SrAg3Co4O12 (space group Im-3); HSE06 hybrid DFT; calculated E_g (one spin channel): 2.68 eV
Cs3KMn2Br9 (space group P-3m1); HSE06 hybrid DFT; calculated E_g (one spin channel): 4.58 eV